Simulation summary

Sc3GaO (Pm-3m) by r2SCAN meta-GGA => mean interband ε2 from 800 to 2500 nm 12
Mn2IrPt9 (P4/mmm) by r2SCAN meta-GGA => states at the Fermi level 0.94 per eV per atom
sulvanite-type Cu3TaTe4, Cu_i defect by r2SCAN+rVV10 with HSE06 band edges => transition level above valence band (+1/0) 1.33 eV, transition level below conduction band (+1/0) 0.38 eV
Ba3Mg2Au4In2 (P-3m1) by r2SCAN meta-GGA => width of hyperbolic range 0.00 eV, mean interband ε2 from 800 to 2500 nm 30
ZrAsO4 (Cm) by r2SCAN meta-GGA (remark: signs depend on the cell's orientation) => Pockels coefficient (r51) -0.65 pm/V, Pockels coefficient (r42) 0.54 pm/V, Pockels coefficient (r23) -0.26 pm/V, Pockels coefficient (r21) 0.19 pm/V
NH4AgMoSe4 (P1) by r2SCAN+rVV10 shifted to the HSE06 gap => refractive index at 589 nm (nearly perpendicular to the ac plane) 2.86, refractive index at 589 nm (at 16° from a) 3.27, refractive index at 589 nm (at 42° from c) 3.49
Zr3Ta2Sn3 (P63/mcm) by r2SCAN meta-GGA => density 9.70 g/cm³, energy above competing phases 45 meV/atom, cohesive energy 5.77 eV/atom, states at Fermi level 0.64 per eV per atom
Fe6Ge2P (P-62m) by r2SCAN meta-GGA => states at the Fermi level 0.50 per eV per atom
C5H8BF3N2 (P21/m) by r2SCAN + spin-orbit coupling => valence spin splitting 0.00 meV, valence spin splitting coefficient α 0.00 eV Å, conduction spin splitting 0.00 meV, conduction spin splitting coefficient α 0.00 eV Å
ScRuSb2 (P4/nmm) by r2SCAN meta-GGA => elastic constant (C11) 162 GPa, elastic constant (C12) 88.6 GPa, elastic constant (C13) 51.4 GPa, elastic constant (C33) 133 GPa, elastic constant (C44) 32.7 GPa, elastic constant (C66) 67.4 GPa
SrCu(TeO3)2 (C2/c) by r2SCAN meta-GGA => electron mass (along b) 26 m_e
Zr6RhAl2 (P-62m) by r2SCAN meta-GGA => electrons per atom (filled shells, Zr 4d) 3.0, band centre from the Fermi level (filled shells, Zr 4d) -1.51 eV, electrons per atom (filled shells, Rh 4d) 8.2, band centre from the Fermi level (filled shells, Rh 4d) -3.31 eV, electrons per atom (filled shells, Al 3p) 2.4, band centre from the Fermi level (filled shells, Al 3p) -1.96 eV
Zr3TiS8, P substituting for S (next to 1 Ti and 2 Zr) in a sheet, 1 in 24 by HSE06 hybrid DFT (remark: doubtful: it includes the strain energy of another functional's geometry) => substitution energy 3.03 eV
P-3m1 SrZn2As2(0001)/P2/c indium tantalate (010) stack by r2SCAN+rVV10 with HSE06 band edges => valence offset (film less substrate) 3.56 eV, conduction offset (film less substrate) -0.715 eV
Zr5TiN6 (C2/m), V_Zr^0 defect (site 3 of 3), calculated in a cell of 36 atoms by HSE12s => density of states within about 0.4 eV of the Fermi level 0.261 states/eV per atom
ZrPdP (P-62m) by DFT (PBEsol) => elastic constant C33 262.5 GPa, elastic constant C44 98.78 GPa, Poisson's ratio (Hill average) 0.306, longitudinal speed of sound in a polycrystal 5.942 km/s, transverse speed of sound in a polycrystal 3.141 km/s, elastic Debye temperature 418.4 K
RbTlSbF5 (Cmcm) by r2SCAN meta-GGA => field gradient Vzz (Sb) -31.2 ×10²¹ V/m², field gradient's asymmetry (Sb) 0.13, quadrupole coupling size (Sb) 410 MHz, highest NQR line (Sb) 123 MHz
WCr2 (Fd-3m) by optB88-vdW => density of states within about 0.4 eV of the Fermi level 1.284 states/eV per atom
La0.733Y0.267Ir3B2 (P6/mmm), configurationally random alloy by r2SCAN meta-GGA => mean nearest neighbour distances (Y–B) 3.19 Å
CaVF6 (P-1) by r2SCAN+U and HSE06 => static permittivity 6.2
ordered Sn0.25Ge0.75Te (Pm), Te_Ge^0 defect (site 2 of 3), calculated in a cell of 32 atoms by r2SCAN+rVV10 => mean outward shift of the defect site's first shell of neighbours 0.291 Å, largest shift of a host atom 0.401 Å
BaAgScSeS2 (Cmcm) by r2SCAN meta-GGA => strongest infrared line 114 cm-1, strongest infrared line's intensity 1043 km/mol, total infrared intensity 2687 km/mol, highest polar longitudinal frequency 309 cm-1
Sc3IrAl3Si2 (P-62m) by r2SCAN meta-GGA => mean Bader basin volume (Sc) 11.3 Å³, mean Bader basin volume (Ir) 36.8 Å³, mean Bader basin volume (Al) 8.0 Å³, mean Bader basin volume (Si) 29.4 Å³
MgMnCl4 (R-3m) by r2SCAN+U+rVV10 => mean electron mass 1.80 electron masses